Calculated properties

| compound | space group | method | remark | result |
|---|---|---|---|---|
| hexagonal Ti3SeS2 | P-6m2 | GGA-PBEsol | - | cell volume V (Z = 1) 90.20 Å³; volume per atom 15.03 Å³ |
| rock-salt InN | Fm-3m | r²SCAN | - | cell volume V 100.8 Å³; number of atoms in the cell 8 |
| orthorhombic GeS2 | Fdd2 | r2SCAN+rVV10 | - | cell volume V 1824 Å³; number of formula units Z 24; volume per atom 25.34 Å³ |
| damiaoite (PtIn2) | - | GGA-PBEsol | - | cell volume V 257.2 Å³; number of atoms in the cell 12 |
| InSb | Immm | GGA-PBEsol | - | cell volume V 106.5 Å³; number of atoms in the cell 4; volume per atom 26.62 Å³ |
| orthorhombic FeSb2 | Pnnm | r²SCAN | - | cell volume V (Z = 2) 126.3 Å³ |
| tetragonal Pb5Se2Te3 | I4/mmm | GGA-PBEsol | - | cell volume V (20 atoms) 630.0 Å³ |
| monoclinic FeNb4S8 | C2/m | r2SCAN+rVV10 | - | cell volume V 466.2 Å³; number of formula units Z 2; volume per atom 17.93 Å³ |
| BaNiScSe3 | P-1 | r2SCAN+rVV10 | - | cell volume V 294.2 Å³; number of atoms in the cell 12; volume per atom 24.52 Å³ |
| orthorhombic InAlPSb | Pmm2 | r2SCAN+D4 | - | cell volume V (4 atoms) 107.9 Å³ |
| cubic LiZrPdAl | P-43m | GGA-PBEsol | - | cell volume V (16 atoms) 252.6 Å³ |
| HfTa2Pt2S10 | C2/m | rVV10 | - | cell volume V 618.6 Å³; number of formula units Z 2; volume per atom 20.62 Å³ |
| Nb2Ir5Al | Pmmm | GGA-PBEsol | - | cell volume V 118.1 Å³; number of formula units Z 1 |
| fcc Li | - | optB86b-vdW | - | cell volume V 82.33 Å³; number of atoms in the cell 4; volume per atom 20.58 Å³ |
| BaIr2GaGe | I4mm | r²SCAN | - | cell volume V (Z = 2) 208.4 Å³ |
| orthorhombic Be3P2 | Ibam | r2SCANh | - | cell volume V 270.4 Å³; number of formula units Z 4 |
| orthorhombic Fe2O3 | Pnnm | HSE | - | cell volume V 159.8 Å³; number of formula units Z 2; volume per atom 15.98 Å³ |
| TaSn2 | Fddd | r²SCAN | - | cell volume V 1075 Å³; number of formula units Z 16; volume per atom 22.39 Å³ |
| monoclinic BaSrSbVO6 | Pm | PET-OMat-S (machine-learned potential) | doubtful: it relaxed to a cell whose proportions differ from the given one's by over 8% | cell volume V 172.5 Å³; number of formula units Z 1 |
| tetragonal CaMg4Cu2 | P4_2/mnm | r²SCAN | - | cell volume V (14 atoms) 293.0 Å³ |
| rhombohedral Pt4Bi3Sb5 | R3 | r²SCAN | - | cell volume V (hexagonal axes) 864.7 Å³; number of formula units Z 3 |
| trigonal Al2SeS | P-3m1 | MACE-MPA-0+D3(BJ) (machine-learned potential) | - | cell volume V 185.0 Å³; number of atoms in the cell 8; volume per atom 23.12 Å³ |
| monoclinic TiTaSi2 | P2/m | r2SCAN+SOC | - | cell volume V 61.09 Å³; number of atoms in the cell 4 |
| trigonal PtTeSe | P3m1 | r2SCAN+rVV10 | - | cell volume V (Z = 1) 67.89 Å³ |